Computed values

Formula  Space group  Case  Theory  Remark  Calculated smallest direct gap [eV]
rhombohedral potassium hexafluorophosphate (KPF$_{6}$)  R-3, No. 148  (11-20)-oriented surface, 3.7 Å slab  HSE12s  -  10.11
hexagonal YBiIn$_{2}$O$_{6}$  P-6m2, No. 187  -  hybrid DFT (HSE06)  -  3.434
MnN  I4/m  (110) surface, 10.5 Å film  HSE12  doubtful  0.497
monoclinic Si$_{4}$H$_{8}$N$_{2}$S$_{2}$  C2/c, No. 15  -  PBE0  -  5.478